Computed values

* FrFe$_2$Br$_8$ (C2/m, #12): r2SCAN+U+rVV10 formation energy relative to the convex hull 98 meV per atom, DOS(E$_F$) 0.12 per eV per atom, unrenormalized Sommerfeld coefficient γ$_0$ 3.2 mJ/(mol K²), density ρ 4.10 g/cm3, formation energy with SOC -0.780 eV per atom
* Sr$_3$Cu$_9$Ga$_2$ (Immm, #71): r2SCAN formation energy relative to the convex hull 67 meV per atom, cohesive energy per atom 3.41 eV per atom, DOS(E$_F$) 0.39 per eV per atom, unrenormalized Sommerfeld coefficient γ$_0$ 13.0 mJ/(mol K²), density ρ 6.20 g/cm3
* Pt$_2$SnSb (P-6m2, #187): r2SCAN formation energy relative to the convex hull 0.0 meV per atom, cohesive energy per atom 4.82 eV per atom, DOS(E$_F$) 0.36 per eV per atom, unrenormalized Sommerfeld coefficient γ$_0$ 3.36 mJ/(mol K²), density ρ 12.74 g/cm3, formation energy with SOC -0.490 eV per atom
* Sc$_5$CO$_5$ (C2/m, #12): r2SCAN formation energy relative to the convex hull 57 meV per atom, cohesive energy per atom 6.91 eV per atom, DOS(E$_F$) 0.18 per eV per atom, unrenormalized Sommerfeld coefficient γ$_0$ 4.6 mJ/(mol K²), density ρ 4.01 g/cm3
* LaNi4Zn8 (I4/mmm): r2SCAN formation energy relative to the convex hull 42 meV per atom, cohesive energy per atom 2.91 eV per atom, DOS(E$_F$) 0.61 per eV per atom, unrenormalized Sommerfeld coefficient γ$_0$ 18.7 mJ/(mol K²), density ρ 8.04 g/cm3
* CaZrSb$_2$ (R3m, #160): r2SCAN+rVV10 formation energy relative to the convex hull 63 meV per atom, cohesive energy per atom 4.38 eV per atom, DOS(E$_F$) 0.26 per eV per atom, unrenormalized Sommerfeld coefficient γ$_0$ 2.44 mJ/(mol K²), density ρ 5.49 g/cm3, formation energy with SOC -0.936 eV per atom
* SnV$_6$O$_{12}$ (R-3, #148): r2SCAN+U formation energy relative to the convex hull 61 meV per atom, DOS(E$_F$) 0.25 per eV per atom, unrenormalized Sommerfeld coefficient γ$_0$ 11.2 mJ/(mol K²), density ρ 5.36 g/cm3, formation energy with SOC -2.370 eV per atom
* LaYAsSe (R3m): r2SCAN+rVV10 formation energy relative to the convex hull 19 meV per atom, cohesive energy per atom 5.64 eV per atom, DOS(E$_F$) 0.36 per eV per atom, unrenormalized Sommerfeld coefficient γ$_0$ 3.40 mJ/(mol K²), density ρ 6.01 g/cm3
* NbWSi$_4$ (C2/m, #12): r2SCAN formation energy relative to the convex hull 49 meV per atom, cohesive energy per atom 5.89 eV per atom, DOS(E$_F$) 0.25 per eV per atom, unrenormalized Sommerfeld coefficient γ$_0$ 3.48 mJ/(mol K²), density ρ 7.69 g/cm3, formation energy with SOC -0.363 eV per atom
* Zr$_4$FeZn$_3$ (P4/mmm, #123): r2SCAN formation energy relative to the convex hull 25 meV per atom, cohesive energy per atom 4.23 eV per atom, DOS(E$_F$) 0.49 per eV per atom, unrenormalized Sommerfeld coefficient γ$_0$ 9.20 mJ/(mol K²), density ρ 7.14 g/cm3
* ZrIn (I41/amd): r2SCAN formation energy relative to the convex hull 43 meV per atom, cohesive energy per atom 4.44 eV per atom, DOS(E$_F$) 0.40 per eV per atom, unrenormalized Sommerfeld coefficient γ$_0$ 1.88 mJ/(mol K²), density ρ 7.61 g/cm3
* HfV$_2$Pd$_9$ (P4/mmm, #123): r2SCAN formation energy relative to the convex hull 4 meV per atom, cohesive energy per atom 4.86 eV per atom, DOS(E$_F$) 0.46 per eV per atom, unrenormalized Sommerfeld coefficient γ$_0$ 13.0 mJ/(mol K²), density ρ 11.4 g/cm3, formation energy with SOC -0.474 eV per atom